First-principles data

DFT-r2SCAN run on Y2Cr4Si3C3 (C2/c) finished: ΔE_hull = 64 meV/atom, E_coh = 5.27 eV/atom, total DOS at the Fermi energy = 0.20 per eV per atom, unrenormalised electronic heat capacity coefficient = 5.6 mJ/(mol K²), density ρ = 5.43 g cm⁻³